Calculated properties

Within DFT-r2SCAN, Zr₂InAl in P4/mmm, no. 123 is found to have a volume per atom of 21 Å³ per atom.
KP₃ in P1, no. 1 was studied in DFT-r2SCAN, where its D_calc equals 1.89 g/cm^3, its energy relative to competing phases equals 23 meV/atom and its crystal binding energy relative to isolated atoms equals 3.18 eV per atom.
CsInS2 in I4/mcm was studied in DFT-r2SCAN, where its ΔE_f equals -1.1 eV per atom.
6H-Ba₃CaIr₂O₉ in C2/c, no. 15 was studied in DFT-r2SCAN, where its maximum local spin magnetic moment μ_spin within a sphere equals 0.34 Bohr magnetons and its altermagnetic stabilisation energy, min E_other − min E_AM equals -11 meV per magnetic atom.
Within DFT-PBEsol, LuZr₂N₃ in P-3m1, no. 164 is found to have a lowest optical-branch frequency at the BZ center (negative for an imaginary mode) of 122.8 cm-1.
Within r2SCAN and HSE06, Ag₂CuF₄ in Cmmm, no. 65 (remark: has imaginary modes) is found to have a high-frequency dielectric constant of 2.49, an index of refraction of 1.58, a birefringence Δn of 0.057, a normal-incidence reflectivity from ε_∞ of 0.050, an electronic part of the polarisability (α_el) of 8.90 Å³ per formula unit and a highest infrared-active longitudinal optical mode frequency of 521 cm-1.
Within DFT-r2SCAN, Tl2CaIrO6 in P21/c is found to have a magnetic moment per atom of 0.1 μB per atom.
Within DFT-r2SCAN, KHgZnF₆ in P-31c, no. 163 is found to have a 3p orbital population per K atom (occupied states) of 6.0, a centroid of the occupied K 3p PDOS (E_F = 0) of -10.07 eV, a 5d orbital population per Hg atom (occupied states) of 9.7, a centroid of the occupied Hg 5d PDOS (E_F = 0) of -4.74 eV, a 3d orbital population per Zn atom (occupied states) of 9.9 and a centroid of the occupied Zn 3d PDOS (E_F = 0) of -3.54 eV.
TiIrP in P-62m, no. 189 was studied in DFT-PBEsol, where its volume per atom equals 14 Å³ per atom.
LiB6C in Amm2 was studied in r2SCAN with spin–orbit coupling, where its intrinsic Seebeck coefficient at 900 K with DOS scattering equals -808 μV K⁻¹.
Within DFT-r2SCAN, SrZnCr₂O₈ in R-3, no. 148 (for T = 300 K) is found to have a lattice thermal conductivity (k_L) of 1.3 W/(m K), a phonon thermal conductivity of the isotopically pure crystal of 1.3 W/(m K), a lattice thermal conductivity at a grain size of 100 nm of 1.2 W/(m K), a lattice thermal diffusivity α_L of 0.51 mm²/s, a volumetric heat capacity at constant volume of 2.45 MJ/(m³ K) and a heat-capacity-weighted anharmonic linewidth (% of frequency) of 6.1.
Y2CuB4O10 in P21/c (at 300 K) was studied in DFT-r2SCAN, where its median phonon mean free path for heat conduction equals 54 nm, its median group speed of heat-conducting phonon modes equals 4.2 km s⁻¹ and its median relaxation time τ of the heat carriers equals 14 ps.
Pt₂SiGe₃ in P3m1, no. 156 (at the lattice parameters of Sn₂SiGe₃) was studied in DFT-r2SCAN (remark: doubtful: a control may not isolate what it is meant to, or may not be quite as described; without LO-TO splitting), where its highest optical phonon frequency at Γ equals 336 cm-1.
Au₅Al in P4/mmm, no. 123 was studied in DFT-PBEsol, where its volume per atom equals 17 Å³ per atom.
Within r2SCAN+D3(BJ), a sheet of USeO₅ in P2₁/m, no. 11 (2-layer) is found to have a cleaving energy of 0.4 J m⁻².
GdPd₃As₂ in C2/m, no. 12 was studied in DFT-r2SCAN, where its mean Bader basin volume V_Bader of Gd equals 17.6 Å^3, its mean Bader basin volume V_Bader of Pd equals 17.6 Å^3 and its mean Bader basin volume V_Bader of As equals 18.4 Å^3.